Computed values

* ScTaO4 [I41md]: r²SCAN conventional cell volume (Z = 4) 284.6 Å³
* In2BAsSb2 [Pm]: PBE conventional cell volume 331.3 Å³, number of atoms in the cell 12
* Sn3S [Pmm2]: PET-MAD-S 1.6 (machine-learned potential) cell volume 109.3 Å³, number of formula units Z 1, volume per atom 27.33 Å³
* SrMg2Si2 [P2_1/m]: r²SCAN volume of the unit cell (Z = 2) 228.7 Å³
* Co2Cr3FeO8 [R-3m]: SevenNet-0 (machine-learned potential) (remark: not the ground state) unit cell volume (hexagonal axes) 460.4 Å³, number of formula units Z 3, volume per atom 10.96 Å³
* MoPt3 [Pm-3m]: SevenNet-l3i5 (machine-learned potential) cell volume 62.97 Å³, number of formula units Z 1
* Cs3Co2O5 [P2_12_12_1]: r2SCAN+U conventional cell volume 792.4 Å³, number of formula units Z 4
* LaCoO3 [Pnma]: PBEsol cell volume 216.8 Å³, number of atoms in the cell 20, volume per atom 10.84 Å³
* PdCuIn4 [I422]: MACE-MPA-0 (machine-learned potential) unit cell volume 245.9 Å³, number of formula units Z 2
* BaAu2 [P6/mmm]: LDA conventional cell volume 79.18 Å³, number of atoms in the cell 3, volume per atom 26.39 Å³
* Na2AcYTe3S [Pm]: r²SCAN volume of the conventional unit cell (Z = 1) 262.6 Å³
* La2Pd4SbAs3 [P-4m2]: r²SCAN volume of the unit cell 205.5 Å³, number of formula units Z 1, volume per atom 20.55 Å³
* Ca3CdO4 [Cmmm]: r2SCAN+D3(BJ)-ATM cell volume (Z = 2) 214.6 Å³
* Gd2Fe2CP2 [C2/m]: r²SCAN unit cell volume (Z = 2) 220.1 Å³
* tetragonal SrTiO3: PET-OMAD-S+D3(BJ) (machine-learned potential) volume of the unit cell (Z = 4) 230.1 Å³
* Gd8O8Se3S [P-3m1]: SevenNet-l3i5 (machine-learned potential) volume of the unit cell 361.5 Å³, number of formula units Z 1
* Ta3TiVN5 [P3m1]: HISS volume of the conventional unit cell (Z = 1) 99.30 Å³
* SnSi2CGe2 [P3m1]: r²SCAN volume of the unit cell (12 atoms) 234.8 Å³
* GaAlSb2 [Pmc2_1]: r²SCAN unit-cell volume 233.6 Å³, number of formula units Z 2
* Ca2GeTe3 [Immm]: r²SCAN volume of the conventional unit cell 369.9 Å³, number of atoms in the cell 12, volume per atom 30.83 Å³
* CoRu [R-3m]: SevenNet-0 (machine-learned potential) (remark: not the ground state) unit-cell volume (hexagonal axes, 6 atoms) 74.60 Å³
* MoPd6Zn [P4/mmm]: r²SCAN unit cell volume (8 atoms) 117.6 Å³, volume per atom 14.70 Å³
* BaIn2O4 [P2_1/c]: r²SCAN cell volume V 828.8 Å³, number of atoms in the cell 56
* AgInZrSe3 [P2_1/m]: r²SCAN cell volume V 307.5 Å³, number of atoms in the cell 12, volume per atom 25.62 Å³
* YIr2GeSi [P4/nmm]: r²SCAN volume of the unit cell (10 atoms) 170.8 Å³, volume per atom 17.08 Å³
* PdFe3 [Fm-3m]: PET-OMat-S (machine-learned potential) cell volume 207.1 Å³, number of atoms in the cell 16
* GeSi3C [R-3m]: r²SCAN volume of the conventional unit cell (hexagonal axes, 30 atoms) 514.2 Å³
* Cu13Cd2Sn3 [I-4m2]: r²SCAN cell volume (Z = 2) 511.2 Å³, volume per atom 14.20 Å³
* Mo2AlN [P63/mmc]: PBEsol unit-cell volume 100.3 Å³, number of formula units Z 2, volume per atom 12.54 Å³
* Cu4Te2SeS [I-42m]: r2SCAN+rVV10 unit cell volume 339.0 Å³, number of formula units Z 2, volume per atom 21.19 Å³
* Cu2BeSiSe4 [I-4]: PBEsol volume of the conventional unit cell (16 atoms) 308.3 Å³, volume per atom 19.27 Å³
* Pb2ZrTiO6 [R3]: r²SCAN cell volume (hexagonal axes, 30 atoms) 405.3 Å³